r²SCAN run on PdPtAg2 [F222] finished: unit cell volume (Z = 4) = 256.9 Å³, volume per atom = 16.06 Å³
MACE-MPA-0 (machine-learned potential) run on AlGa3N4 [Pm-3m] finished: unit cell volume = 75.13 Å³, number of formula units Z = 1